Simulation summary

r²SCAN run on intermetallic MgCoRuSn (F4̄3m) finished: ΔE_hull = 94 meV/atom, cohesive energy per atom = 4.07 eV/atom, total DOS at the Fermi energy = 0.29 per eV per atom, band value of the electronic specific heat coefficient = 2.72 mJ/(mol K²), density = 8.36 g/cc, heat of formation with spin-orbit effects included = -0.066 eV/atom
r²SCAN+rVV10 run on Rb2Tl2Te2S (C2/m) finished: ΔE_hull = 49 meV/atom, cohesive energy per atom = 2.79 eV/atom, total DOS at the Fermi energy = 0.06 per eV per atom, band value of the electronic specific heat coefficient = 0.98 mJ/(mol K²), density = 5.39 g/cc, heat of formation with spin-orbit effects included = -0.717 eV/atom
r²SCAN run on intermetallic HfTiCu (P4/nmm) finished: ΔE_hull = 11 meV/atom, cohesive energy per atom = 5.10 eV/atom, total DOS at the Fermi energy = 0.47 per eV per atom, band value of the electronic specific heat coefficient = 3.36 mJ/(mol K²), density = 9.54 g/cc, heat of formation with spin-orbit effects included = -0.125 eV/atom
r²SCAN run on ruthenium iridium copper silicide (RuIrCuSi) (F4̄3m) finished: ΔE_hull = 84 meV/atom, cohesive energy per atom = 5.81 eV/atom, total DOS at the Fermi energy = 1.06 per eV per atom, band value of the electronic specific heat coefficient = 9.96 mJ/(mol K²), density = 12.73 g/cc, heat of formation with spin-orbit effects included = -0.302 eV/atom
r²SCAN run on V2Rh3Ir3 (Pmmm) finished: ΔE_hull = 8 meV/atom, cohesive energy per atom = 6.36 eV/atom, total DOS at the Fermi energy = 0.46 per eV per atom, band value of the electronic specific heat coefficient = 8.64 mJ/(mol K²), density = 15.04 g/cc, heat of formation with spin-orbit effects included = -0.482 eV/atom
r²SCAN run on PbMgF6 (R-3) finished: vibrational contribution to the entropy at 50 K = 19.2 J/(mol K), vibrational contribution to the entropy at 100 K = 60.8 J/(mol K), vibrational contribution to the entropy at 200 K = 140.0 J/(mol K), vibrational contribution to the entropy at 298 K = 202.4 J/(mol K), vibrational contribution to the entropy at 600 K = 328.8 J/(mol K), vibrational contribution to the entropy at 1000 K = 428.0 J/(mol K)
r²SCAN run on magnesium molybdenum oxide (MgMoO₄) (Cmcm) finished: heat capacity Cv at 50 K = 14.4 J/(mol K), heat capacity Cv at 100 K = 44.4 J/(mol K), heat capacity Cv at 200 K = 87.0 J/(mol K), heat capacity Cv at 298 K = 108.6 J/(mol K), heat capacity Cv at 600 K = 135.0 J/(mol K), heat capacity Cv at 1000 K = 144.0 J/(mol K) [observed: MgMoO4 (C2/m): heat capacity = 111.17 J/(mol K) (298 K)]
r²SCAN run on AgCu2InS4 (I-42m) finished: ΔE_hull = 52 meV/atom, cohesive energy per atom = 3.49 eV/atom, total DOS at the Fermi energy = 0.78 per eV per atom, band value of the electronic specific heat coefficient = 14.72 mJ/(mol K²), density = 4.83 g/cc
r²SCAN run on intermetallic CoRuRh₄ (Pmmm) finished: ΔE_hull = 66 meV/atom, cohesive energy per atom = 5.41 eV/atom, total DOS at the Fermi energy = 1.24 per eV per atom, band value of the electronic specific heat coefficient = 17.52 mJ/(mol K²), density = 11.87 g/cc
r²SCAN run on nickel zinc arsenide (Ni₃Zn₂As) (R3̄m) finished: ΔE_hull = 108 meV/atom, cohesive energy per atom = 3.46 eV/atom, total DOS at the Fermi energy = 0.60 per eV per atom, band value of the electronic specific heat coefficient = 8.52 mJ/(mol K²), density = 8.41 g/cc
PBEsol+DMFT run on intermetallic TaTiW₂ (Fm3̄m) finished: γ = 11.352 mJ/(mol K²)
r²SCAN run on barium strontium magnesium arsenide (BaSrMg₄As₄) (C2/m) finished: linear CTE α_avg (300 K) = 12.49 ×10⁻⁶ K⁻¹, thermodynamic Grüneisen parameter γth at 300 K = 1.284, isobaric heat capacity at 300 K = 237.2 J/(mol K), absolute entropy at 298.15 K = 330.5 J/(mol K)
PBEsol+DMFT run on niobium sulfide (NbS) (P6̄m2), (0001) in-plane biaxial strain of +2.25%, no out-of-plane cell relaxation finished: γ = 4.094 mJ/(mol K²)
r²SCAN+rVV10 run on amorphous Si63La37 oxynitride with 30% N (remark: a learned potential made the glass) finished: lattice vibrational entropy at 300 K = 2.09 k_B per atom, ZPE = 87.7 meV/atom
r²SCAN run on hafnium zirconium titanium nitride (HfZrTi₂N₄) (P2/m) finished: ΔE_hull = 68 meV/atom, cohesive energy per atom = 6.96 eV/atom, total DOS at the Fermi energy = 0.39 per eV per atom, band value of the electronic specific heat coefficient = 7.44 mJ/(mol K²), density = 8.18 g/cc, heat of formation with spin-orbit effects included = -1.887 eV/atom
r²SCAN+rVV10 run on a-As₅Ge₂₆Se₂₅Te₄₄ (remark: a learned potential made the glass) finished: lattice vibrational entropy at 300 K = 5.36 k_B per atom, ZPE = 23.2 meV/atom
PBEsol+DMFT run on intermetallic ScNbMoGa (P4mm) finished: γ = 6.884 mJ/(mol K²)
PBEsol+DMFT run on zirconium vanadium sulfide (ZrVS₄) (P2/m) finished: γ = 23.052 mJ/(mol K²)
r²SCAN run on ordered Sc₄.₅In₁.₅N (P3̄m1) finished: vibrational contribution to the entropy at 50 K = 14.0 J/(mol K), vibrational contribution to the entropy at 100 K = 58.8 J/(mol K), vibrational contribution to the entropy at 200 K = 142.1 J/(mol K), vibrational contribution to the entropy at 298 K = 202.3 J/(mol K), vibrational contribution to the entropy at 600 K = 317.8 J/(mol K), vibrational contribution to the entropy at 1000 K = 405.3 J/(mol K)
PBEsol+DMFT run on intermetallic MnRu (P4/mmm) finished: γ = 21.26 mJ/(mol K²)
r²SCAN run on lanthanum tin silicide (La₆Sn₂Si) (Amm2) finished: ΔE_hull = 40 meV/atom, cohesive energy per atom = 4.55 eV/atom, total DOS at the Fermi energy = 0.71 per eV per atom, band value of the electronic specific heat coefficient = 15.03 mJ/(mol K²), density = 6.30 g/cc, heat of formation with spin-orbit effects included = -0.688 eV/atom
r²SCAN+rVV10 run on titanium niobium telluride (TiNbTe₄) (P2/m) finished: ΔE_hull = 35 meV/atom, cohesive energy per atom = 4.27 eV/atom, total DOS at the Fermi energy = 0.57 per eV per atom, band value of the electronic specific heat coefficient = 8.10 mJ/(mol K²), density = 6.46 g/cc, heat of formation with spin-orbit effects included = -0.649 eV/atom
r²SCAN run on BaAuZn11 (C2/m) finished: ΔE_hull = 113 meV/atom, cohesive energy per atom = 1.81 eV/atom, total DOS at the Fermi energy = 0.32 per eV per atom, band value of the electronic specific heat coefficient = 9.9 mJ/(mol K²), density = 7.91 g/cc, heat of formation with spin-orbit effects included = -0.152 eV/atom
GGA-PBEsol run on lanthanum yttrium indium nitride (La₂YInN) (P4/mmm) finished: linear CTE α_avg (300 K) = 8.663 ×10⁻⁶ K⁻¹, thermodynamic Grüneisen parameter γth at 300 K = 1.259, isobaric heat capacity at 300 K = 120.65 J/(mol K), absolute entropy at 298.15 K = 193.15 J/(mol K)